First-principles data

With r²SCAN, we obtain for Ca3 Ga2 P4 in C2/c (temp. 300 K) a cubic-to-harmonic force ratio in percent at classical thermal displacements of 18, a four-phonon share of heat-carrying phonon scattering in per cent of 17 and a coherence contribution to lattice thermal conductivity in percent of 14.
Calculations on α-VTeO<sub>4</sub> (temp. 300 K) with r2SCAN+U+rVV10 yield a cubic-to-harmonic force ratio in percent at classical thermal displacements of 15, a four-phonon share of heat-carrying phonon scattering in per cent of 6 and a coherence contribution to lattice thermal conductivity in percent of 6.
Calculations on molybdite (molybdenum trioxide) (temp. 600 K) with r2SCAN+rVV10 yield a cubic-to-harmonic force ratio in percent at classical thermal displacements of 20, a four-phonon share of heat-carrying phonon scattering in per cent of 19 and a coherence contribution to lattice thermal conductivity in percent of 11.
With r2SCAN+rVV10, we obtain for praseodymium bromide (PrBr<sub>3</sub>) in P6<sub>3</sub>/m (temp. 300 K) a cubic-to-harmonic force ratio in percent at classical thermal displacements of 18, a four-phonon share of heat-carrying phonon scattering in per cent of 6 and a coherence contribution to lattice thermal conductivity in percent of 10.
Calculations on Cr5 Mg1 S8 in I-4m2 (temp. 600 K) with r²SCAN yield a cubic-to-harmonic force ratio in percent at classical thermal displacements of 23, a four-phonon share of heat-carrying phonon scattering in per cent of 8 and a coherence contribution to lattice thermal conductivity in percent of 6.
Calculations on filled skutterudite CeRu₄As₁₂ (at 300 kelvin) with r²SCAN yield a cubic-to-harmonic force ratio in percent at classical thermal displacements of 14, a four-phonon share of heat-carrying phonon scattering in per cent of 7 and a coherence contribution to lattice thermal conductivity in percent of 3.
With r2SCAN+rVV10, we obtain for Mg3 Se4 Zn1 in P-43m (temp. 600 K) a cubic-to-harmonic force ratio in percent at classical thermal displacements of 30, a four-phonon share of heat-carrying phonon scattering in per cent of 27 and a coherence contribution to lattice thermal conductivity in percent of 3.
With r2SCAN+rVV10, we obtain for CsTmZnSe3 in Cmcm (at 600 K) a cubic-to-harmonic force ratio in percent at classical thermal displacements of 29, a four-phonon share of heat-carrying phonon scattering in per cent of 22 and a coherence contribution to lattice thermal conductivity in percent of 13.
With r²SCAN, we obtain for double perovskite Ba<sub>2</sub>TmRuO<sub>6</sub> (temp. 600 K) a cubic-to-harmonic force ratio in percent at classical thermal displacements of 22, a four-phonon share of heat-carrying phonon scattering in per cent of 20 and a coherence contribution to lattice thermal conductivity in percent of 10.
With r2SCAN+rVV10, we obtain for Cd4 Cs1 P3 in P4/mmm (temp. 300 K) a cubic-to-harmonic force ratio in percent at classical thermal displacements of 26, a four-phonon share of heat-carrying phonon scattering in per cent of 17 and a coherence contribution to lattice thermal conductivity in percent of 8.
Calculations on Gd1 Li3 P2 in P-3m1 (temp. 300 K) with r²SCAN yield a cubic-to-harmonic force ratio in percent at classical thermal displacements of 19, a four-phonon share of heat-carrying phonon scattering in per cent of 9 and a coherence contribution to lattice thermal conductivity in percent of 7.
With r²SCAN, we obtain for S2 Se1 Zn3 in Cc (temp. 600 K) a cubic-to-harmonic force ratio in percent at classical thermal displacements of 29 and a four-phonon share of heat-carrying phonon scattering in per cent of 24.